## Mo₃Rh₄Co (#35)
r2SCAN results
unit cell volume (16 atoms): 224.3 Å³

## RhAsSe (Pca21)
r2SCAN+rVV10 results
unit cell volume: 632.5 Å³
number of formula units Z: 12
volume per atom: 17.57 Å³

## titanite-type CaSi₂O₅
PBEsol+D3 results
conventional cell volume: 318.4 Å³
number of atoms in the cell: 32
volume per atom: 9.951 Å³

## Cs₂NaAlH₆ (#225)
LDA results
unit cell volume (Z = 4): 573.8 Å³

## ZnWN₂ (#160)
r2SCAN results
cell volume V (hexagonal axes, 12 atoms): 126.7 Å³

## TeO₂ (#29)
HSE06+D3 results
conventional cell volume (12 atoms): 172.9 Å³
volume per atom: 14.41 Å³

## TiRhSi (#194)
HSE06 results
unit cell volume: 82.63 Å³
number of atoms in the cell: 6

## RuCoAl₂ (#123)
PBE results
conventional cell volume: 50.82 Å³
number of formula units Z: 1
volume per atom: 12.70 Å³

## Ta3Os (Pm-3n)
PBEsol results
conventional cell volume (Z = 2): 133.8 Å³
volume per atom: 16.72 Å³

## Sc₅Mg₂RuRh₂ (#127)
r2SCAN results
conventional cell volume (20 atoms): 400.0 Å³
volume per atom: 20.00 Å³

## Zr2AgAl3 (R-3m)
GAM results
cell volume (hexagonal axes, Z = 3): 321.9 Å³

## K₃Cu₂F₇ (#139)
r2SCAN results
cell volume V (24 atoms): 340.8 Å³